{"formula": "Ca1 Cl6 Na1 Pu1", "sg": "P3̄1c, no. 163", "xc": "r2SCAN+rVV10", "total magnetic moment [μB per formula unit]": 5.00}
{"formula": "Cd1 P1 Sb1", "sg": "P4₁22, no. 91", "xc": "DFT-r2SCAN", "total magnetic moment [μB per formula unit]": 0.00}
{"formula": "MnMoPtNi", "sg": "Pmmm", "xc": "DFT-PBEsol", "remark": "doubtful; another spin order may be lower", "total magnetic moment [μB per formula unit]": 1.07}
{"formula": "Co1 Cu1 Ni2", "sg": "P4/mmm, no. 123", "xc": "DFT-HSE06", "total magnetic moment [μB per formula unit]": 3.47}
{"formula": "Ag10Ru(PO4)4F", "sg": "C2", "xc": "r2SCANh", "remark": "the magnetic order is undecided", "total magnetic moment [μB per formula unit]": 3.00}
{"formula": "YCu2BS4", "sg": "Ama2", "xc": "DFT-PBE", "total magnetic moment [μB per formula unit]": 0.00}
{"formula": "Fe1 La2 Na1 O6", "sg": "R3̄, no. 148", "xc": "DFT-PBEsol", "remark": "other calculations of this phase find no net moment", "total magnetic moment [μB per formula unit]": 3.0}
{"formula": "La5 P1 Sb4", "sg": "R3m, no. 160", "xc": "r2SCAN+rVV10", "total magnetic moment [μB per formula unit]": 0.00}